compound & space group & functional & result \\
\hline
CdGaPS & R3m & r²SCAN & unit-cell volume (hexagonal axes) 270.0 Å³; number of formula units Z 3 \\
CsCl-type VMn & - & PBE & cell volume 23.84 Å³; number of atoms in the cell 2 \\
K$_{5}$AuAs$_{2}$ & P6$_{3}$/mmc & r²SCAN+rVV10 & volume of the conventional unit cell (16 atoms) 535.5 Å³ \\
PdMo$_{7}$Se$_{16}$ & P1 & r²SCAN+rVV10 & unit-cell volume 503.5 Å³; number of formula units Z 1 \\
c-boron monoarsenide & - & GFN1-xTB (tight binding) & unit cell volume (Z = 4) 104.5 Å³; volume per atom 13.06 Å³ \\
In2GeSe2 & P21/m & r²SCAN+rVV10 & volume of the unit cell (10 atoms) 254.4 Å³ \\
BaCaSc$_{4}$O$_{8}$ & F$\bar{4}$3m & OFR2 & cell volume 787.0 Å³; number of formula units Z 4 \\
CaFe$_{2}$S$_{4}$ & I4$_{1}$/amd & PBE & unit cell volume (28 atoms) 518.1 Å³; volume per atom 18.50 Å³ \\